Calculations on caesium graphite (space group #191) with r²SCAN yield a bulk modulus of 102 GPa.

Calculations on Ca3MgO4 (space group #65) with rigid-ion Morse (force field) yield a volume of 12.7 Å³ per atom.

With PBEsol, we obtain for ZrNbAl6 (space group #65) an elastic Debye temperature of 617.3 K.

Calculations on CsIn2Br3 (space group #26) with r2SCAN+rVV10 yield a nearest neighbours (In–Br) of 2.85 Å and a nearest neighbours (Cs–Br) of 3.58 Å.

With r²SCAN, we obtain for ScRhZn11 (space group #12) a states at the Fermi level of 0.34 per eV per atom.

Calculations on InCl (space group Cmcm) with r2SCAN+rVV10 yield an energy above hull of 7 meV/atom, a cohesive energy of 2.98 eV/atom and a density of 4.44 g/cm³. When it is measured, the density is 4.18 g/cm³ (red form). When InCl (P213) is measured, the cohesive energy is 2.95 eV per atom.

Calculations on Mg4AgSn (space group C2/c) with r²SCAN yield a theoretical band gap of 0.00 eV.

Calculations on Sn4Te3S (space group #31) with r2SCAN+rVV10 shifted to the HSE06 gap yield a refractive index at long wavelengths of 6.49, an electronic permittivity of 42.1, a refractive index at 589 nm of 3.76, a birefringence at long wavelengths of 0.499, a birefringence at 589 nm of 0.574 and an onset of direct absorption at 1 per μm of 0.34 eV.

Calculations on Lu3PO3 (space group #12) with r2SCAN+SOC yield a valence spin splitting of 0.00 meV, a valence spin splitting coefficient α of 0.00 eV Å, a conduction spin splitting of 0.00 meV and a conduction spin splitting coefficient α of 0.00 eV Å.

With r2SCAN+U, we obtain for CrWO5 (space group #85) a net magnetic moment of 0.00 μB per atom.

With r2SCAN+rVV10, we obtain for La3AgSiTe7 (space group #173) a bulk modulus of 47 GPa.

With r2SCAN+rVV10, we obtain for RbPdHBr6 (space group #2) a field gradient Vzz (Rb) of -2.07 ×10²¹ V/m², a field gradient's asymmetry (Rb) of 0.41, a quadrupole coupling size (Rb) of 6.70 MHz, a highest NQR line (Rb) of 3.44 MHz, a field gradient Vzz (H) of 0.47 ×10²¹ V/m² and a field gradient's asymmetry (H) of 0.28.

With r²SCAN, we obtain for CoPd2Pt6 (space group #187) an electrons per atom (filled shells, Co 3d) of 7.6, a band centre from the Fermi level (filled shells, Co 3d) of -3.05 eV, an electrons per atom (filled shells, Pd 4d) of 9.3, a band centre from the Fermi level (filled shells, Pd 4d) of -2.60 eV, an electrons per atom (filled shells, Pt 5d) of 8.9 and a band centre from the Fermi level (filled shells, Pt 5d) of -3.40 eV.

Calculations on a (001)-oriented surface of Ba5Ti2N6 (space group #2) (outermost layer Ba, subsurface Ba and BaN) with r²SCAN (remark: The ionisation energy lies outside the usual range, so it may be wrong) yield a surface energy of 0.49 J/m².

Calculations on a (01-2)-oriented surface of C7H7NO5U (space group #2) (outermost layer H (out of O2H3), subsurface O2H2 (out of O2H3) and C, from the bulk band edges) with r2SCAN+rVV10 yield a surface electron affinity of 4.39 eV.

Calculations on a-La–Hf–Sc–O (17 at.% La, 14.8 at.% Hf, 5.2 at.% Sc and 63 at.% O) with r2SCAN with HSE06's shift (remark: a learned potential made the glass) yield a theoretical Tauc gap of 5.393 eV and a refractive index at 633 nm of 2.060.

Calculations on La8Bi2SbAs3Te2 (space group #2) with PET-OMat-S (machine-learned potential) yield a volume of 33.3 Å³ per atom.

Calculations on LaSc2Ag2 (space group #127) with r²SCAN yield a formation energy of -0.14 eV per atom.

Calculations on n-type carriers in lutetium oxide iodide (space group #129) with r2SCAN+SOC yield a highest power factor over relaxation time (300 K) of 13 ×10¹⁰ W/(m K² s), a highest power factor over relaxation time (600 K) of 29 ×10¹⁰ W/(m K² s) and a highest power factor over relaxation time (900 K) of 47 ×10¹⁰ W/(m K² s).

With r²SCAN, we obtain for FeRu3 (space group #59) a bulk modulus of 269 GPa.

Calculations on wurtzite gallium mononitride with DD-r2SCANH yield a theoretical smallest direct gap of 3.540 eV. Experiment gives GaN (P63mc) a band gap of 3.5 eV (wurtzite, 300 K).

Calculations on V3NiN (space group #221) (on the lattice of V3PtN) with LDA yield a net magnetic moment of 0.00 μB per atom.

With r2SCAN+rVV10, we obtain for a-In–Ge–Sn–W–O (19.5 at.% In, 7.4 at.% Ge, 5 at.% Sn, 3.5 at.% W and 64.6 at.% O) (remark: a learned potential made the glass) a harmonic heat capacity (100 K) of 0.168 J/(g K), a harmonic heat capacity (150 K) of 0.242 J/(g K), a harmonic heat capacity (200 K) of 0.299 J/(g K), a harmonic heat capacity (250 K) of 0.342 J/(g K), a harmonic heat capacity (300 K) of 0.374 J/(g K) and a harmonic heat capacity (400 K) of 0.415 J/(g K).

Calculations on interstitial Na in C (space group Fd-3m) with r2SCAN with HSE06 band edges (remark: further charges may be stable) yield a unpaired electrons (charge +1) of 0.00 and a unpaired electrons (charge 0) of 1.

With r2SCAN+SOC, we obtain for n-type carriers in Sr2ScO3F (space group #129) a Seebeck coefficient at 300 K (doping 1e+18 per cm³) of -404 μV/K, a Seebeck coefficient at 300 K (doping 1e+19 per cm³) of -214 μV/K and a Seebeck coefficient at 300 K (doping 1e+20 per cm³) of -69 μV/K.

With PBEsol, we obtain for HfZr2N2 (space group #71) a bulk modulus of 202 GPa.

With r²SCAN, we obtain for YFe4B2 (space group #65) a mean Bader charge (Y) of 1.70 e, a mean Bader charge (Fe) of 0.07 e and a mean Bader charge (B) of -0.99 e.

With r2SCAN+rVV10, we obtain for LaRhBi2 (space group #15) a plasma frequency of 3.13 eV, a rms Fermi velocity of 4.14 ×10⁵ m/s, a resistivity times mean free path of 23.2 ×10⁻¹⁶ Ω m², a lowest plasma frequency of 2.52 eV, a highest plasma frequency of 4.04 eV and a resistivity times mean free path along best axis of 15.5 ×10⁻¹⁶ Ω m².

Calculations on In replacing Hg in beta-mercury(II) sulfide (space group #216) with r2SCAN+rVV10 with HSE06 band edges (remark: Its formation energy is below zero at every Fermi level, so either the crystal takes up this defect in bulk, or a competing phase that would limit it isn't listed) yield a transition level above valence band (+1/0) of 0.39 eV and a transition level below conduction band (+1/0) of 0.00 eV.

Calculations on the (101) surface of Tl2WBr6 (space group I4/m) (17.6 Å film) with r²SCAN yield a density of states within about 0.2 eV of the Fermi level of 1.234 states/eV per atom.

Calculations on V4CrMn3 (space group #123) with r²SCAN yield a lattice constant a of 2.862 Å, a lattice constant c of 11.48 Å, a density of 7.427 g/cm³, a mean distance to the nearest neighbour of 2.477 Å and a shortest distance between two atoms of 2.470 Å.

With r²SCAN, we obtain for the (010) surface of AgPSe (space group Pnma) (ending in half a plane of AgPSe over AgPSe) a work function of 5.27 eV.